Calculated properties

non-crystalline Y₂O₃-ZrO₂ (molar ratio 33.3:66.7) by r²SCAN+rVV10 (remark: a learned potential made the glass) -> vibrational entropy at 300 K 2.42 k_B per atom, zero-point energy 63.6 meV/atom
a-W₅₉Cu₄₁ by DFT (r2SCAN) (remark: a learned potential made the glass) -> vibrational entropy at 300 K 4.34 k_B per atom, zero-point energy 28.3 meV/atom
non-crystalline In₂O₃-Ga₂O₃-ZnO-SnO₂ (molar ratio 35.4:18.5:30.8:15.4) by r²SCAN+rVV10 (remark: a learned potential made the glass) -> vibrational entropy at 300 K 2.61 k_B per atom, zero-point energy 63.2 meV/atom
amorphous Ta62Cu23Ir8Pt7 by DFT (r2SCAN) (remark: a learned potential made the glass; some cells are partly ordered) -> vibrational entropy at 300 K 4.67 k_B per atom, zero-point energy 25.0 meV/atom
non-crystalline In₂O₃-SnO₂-WO₃ (molar ratio 53.8:27.7:18.5) by r²SCAN+rVV10 (remark: a learned potential made the glass) -> vibrational entropy at 300 K 2.61 k_B per atom, zero-point energy 64.1 meV/atom
non-crystalline Se₄₀Te₃₁Si₂₉ by r²SCAN+rVV10 (remark: a learned potential made the glass) -> vibrational entropy at 300 K 4.65 k_B per atom, zero-point energy 34.5 meV/atom
amorphous Ge14Sb14As8Te64 by r²SCAN+rVV10 (remark: a learned potential made the glass) -> vibrational entropy at 300 K 5.83 k_B per atom, zero-point energy 18.9 meV/atom
non-crystalline Se₇₅Sb₁₅Te₁₀ by r²SCAN+rVV10 (remark: a learned potential made the glass) -> vibrational entropy at 300 K 5.51 k_B per atom, zero-point energy 22.1 meV/atom
amorphous Co77B18Ta5 by DFT (r2SCAN) (remark: a learned potential made the glass) -> vibrational entropy at 300 K 3.18 k_B per atom, zero-point energy 46.5 meV/atom
non-crystalline ZrO₂-SiO₂ (molar ratio 64:36) by r²SCAN+rVV10 (remark: a learned potential made the glass) -> vibrational entropy at 300 K 2.04 k_B per atom, zero-point energy 81.2 meV/atom
non-crystalline ZnO-WO₃-SnO₂ (molar ratio 69:19:12) by r²SCAN+rVV10 (remark: a learned potential made the glass) -> vibrational entropy at 300 K 2.72 k_B per atom, zero-point energy 64.2 meV/atom
non-crystalline Si₀.₈₅Ca₀.₁₅O₀.₇N₀.₇₆ by r²SCAN+rVV10 (remark: a learned potential made the glass) -> vibrational entropy at 300 K 1.53 k_B per atom, zero-point energy 103 meV/atom
non-crystalline ZrO₂-HfO₂ (39 mol% HfO₂, balance ZrO₂) by r²SCAN+rVV10 (remark: a learned potential made the glass) -> vibrational entropy at 300 K 2.32 k_B per atom, zero-point energy 68.0 meV/atom
non-crystalline H₃₆N₂₁Si₄₃ (ρ = 2.066 g/cm³) by r²SCAN+rVV10 (remark: a learned potential made the glass) -> vibrational entropy at 300 K 1.41 k_B per atom, zero-point energy 138 meV/atom
non-crystalline Hf₀.₅₁Al₀.₄₉O₀.₉₉N₀.₅₁ by r²SCAN+rVV10 (remark: a learned potential made the glass) -> vibrational entropy at 300 K 2.07 k_B per atom, zero-point energy 78.5 meV/atom
non-crystalline HfO₂-TiO₂-SiO₂ (molar ratio 59:31:10) by r²SCAN+rVV10 (remark: a learned potential made the glass) -> vibrational entropy at 300 K 2.24 k_B per atom, zero-point energy 73.8 meV/atom